DFT results

formula & symmetry & method & result \\
\hline
Au$_4$Ba$_3$Ca$_2$Mg$_2$ & P-3m1 & r2SCAN & Ba 5d contribution to N(E$_F$) in states per eV per Ba atom 0.83; Ca 3d contribution to N(E$_F$) in states per eV per Ca atom 0.29; Au 5d contribution to N(E$_F$) in states per eV per Au atom 0.031 \\
At$_6$EuFr$_2$Li & Fm-3m & r2SCAN+rVV10 & Eu 5d contribution to N(E$_F$) in states per eV per Eu atom 0.023; Eu 4f contribution to N(E$_F$) in states per eV per Eu atom 2.24; At 6p contribution to N(E$_F$) in states per eV per At atom 0.88 \\